HSE06+D3 run on CaGeN2 [I-42d] finished: unit cell volume = 202.4 Å³, number of atoms in the cell = 16
SevenNet-0 (machine-learned potential) run on YAl2Si2 [P-3m1, No. 164] finished: unit cell volume = 101.0 Å³, number of formula units Z = 1
r2SCAN run on CdSnF6 [R-3, No. 148] finished: cell volume V (hexagonal axes, Z = 3) = 361.0 Å³
PBEsol run on GaSi11 [Cm, No. 8] finished: unit cell volume = 365.2 Å³, number of formula units Z = 2
PBE+D3(BJ) run on Sn2W2S7Se [P3m1] finished: conventional cell volume (12 atoms) = 237.7 Å³, volume per atom = 19.81 Å³
r2SCAN run on antiperovskite Ti3TlN finished: cell volume = 74.45 Å³, number of formula units Z = 1
rMS-RPBEl run on CrNiP [P-62m, No. 189] finished: conventional cell volume (Z = 3) = 106.7 Å³
r2SCAN run on BaPt2Sb2 [I4/mmm, No. 139] finished: volume of the unit cell = 254.5 Å³, number of atoms in the cell = 10
r2SCAN run on MnAl2B [Pmmm] finished: unit cell volume = 192.3 Å³, number of atoms in the cell = 16
SevenNet-0+D3(BJ) (machine-learned potential) run on ScBi2SbSe2Te4 [Pm, No. 6] finished: unit-cell volume (10 atoms) = 301.3 Å³, volume per atom = 30.13 Å³
r2SCAN run on ordered Ga0.75Al0.25P0.875As0.125 [P3m1, No. 156] finished: unit cell volume (16 atoms) = 329.5 Å³
MS2 run on PdTe2 [P-3m1] finished: volume of the conventional unit cell = 71.22 Å³, number of formula units Z = 1
PBE run on MgSn2O3 [P21/m, No. 11] finished: volume of the unit cell (Z = 2) = 186.4 Å³, volume per atom = 15.54 Å³
SevenNet-0 (machine-learned potential) run on Hg5Se2Te3 [C2, No. 5] finished: cell volume V = 691.1 Å³, number of formula units Z = 2, volume per atom = 34.55 Å³
RPBE run on Ga4As3P [Pmm2, No. 25] finished: unit cell volume = 193.1 Å³, number of formula units Z = 1
r2SCAN run on Cs4Ag2PBi [Amm2, No. 38] finished: cell volume = 639.8 Å³, number of formula units Z = 2